First-principles data

Au<sub>2</sub>PbGa<sub>2</sub> intermetallic (P6<sub>3</sub>/mmc, No. 194)
functional: PBEsol
ΔH<sub>f</sub>: -0.17 eV per atom

Mg5Pt6Ge (Cmmm)
functional: r2SCAN
ΔH<sub>f</sub>: -0.82 eV per atom

RbCoZrS3 (P21/m)
functional: r2SCAN
ΔH<sub>f</sub>: -1.45 eV per atom

YMg3Sn6 (P21/m)
functional: r2SCAN
ΔH<sub>f</sub>: -0.17 eV per atom

Ag1 O3 Se1 (P21/m, No. 11)
functional: r2SCAN+rVV10
ΔH<sub>f</sub>: -0.49 eV per atom

chalcopyrite CuAlS<sub>2</sub> (I-42d, No. 122)
functional: optB88-vdW
ΔH<sub>f</sub>: -0.94 eV per atom

ScMgZn<sub>4</sub> intermetallic (P6/mmm, No. 191)
functional: r2SCAN
ΔH<sub>f</sub>: -0.29 eV per atom

CeMgRu intermetallic (C2/m, No. 12)
functional: r2SCAN
ΔH<sub>f</sub>: -0.34 eV per atom

Ga (Immm, No. 71), spin-unpolarized
functional: r2SCAN
ΔH<sub>f</sub>: 0.04 eV per atom

SmNiGe<sub>2</sub> (samarium nickel germanide) (Cmcm, No. 63)
functional: r2SCAN
ΔH<sub>f</sub>: -0.79 eV per atom

CsRb<sub>7</sub>Te<sub>4</sub> (cesium rubidium telluride) (Pm, No. 6)
functional: r2SCAN+D3(BJ)
remark: doubtful: it includes the strain energy of another functional's geometry
ΔH<sub>f</sub>: -1.21 eV per atom

Sc<sub>2</sub>VCo<sub>5</sub>B<sub>2</sub> (scandium vanadium cobalt boride) (P4/mbm, No. 127)
functional: r2SCAN
ΔH<sub>f</sub>: -0.40 eV per atom

ScCa2BiO6 (R3)
functional: RPA@r2SCAN
ΔH<sub>f</sub>: -2.67 eV per atom

V<sub>5</sub>MnFe<sub>6</sub> intermetallic (Cmmm, No. 65)
functional: r2SCAN
ΔH<sub>f</sub>: -0.07 eV per atom

BaHfS<sub>3</sub> (barium hafnium sulfide) (Pnma, No. 62)
functional: r2SCAN+rVV10
ΔH<sub>f</sub>: -2.16 eV per atom

Li2Mg2Hf3N6 (P3m1)
functional: r2SCAN
ΔH<sub>f</sub>: -1.47 eV per atom